Simulation summary

PBEsol with the coupling to phonons run on orthorhombic Nb2W in Cmme, no. 67 finished: electronic specific heat coefficient γ = 13.08 mJ/(mol K²)
DFT (r2SCAN) run on rhombohedral BaPdBr6 in R-3, no. 148 finished: density = 4.61 g/cc, atomisation energy per atom = 2.84 eV/atom